First-principles data

| crystal | symmetry | method | frequency of the strongest IR mode [cm^-1] | integrated IR intensity (strongest peak) [km/mol] | summed IR intensity ΣI_IR [km/mol] | ωLO,max [cm^-1] |
|---|---|---|---|---|---|---|
| CuZn3InS5 | #1 | r²SCAN | 264 | 623 | 2492 | 350 |
| BaNb2O6 | #20 | r²SCAN | 606 | 2309 | 15429 | 902 |